| formula | symmetry | case | functional | conduction-band effective mass [m_e] |
|---|---|---|---|---|
| Sr2Pb | Fm-3m | - | DFT (PBEsol) | 0.10 |
| rhombohedral perovskite KNbO$_{3}$ | - | -1.5% biaxial strain in the (11-20) plane | r²SCAN+D3(BJ) | 0.52 |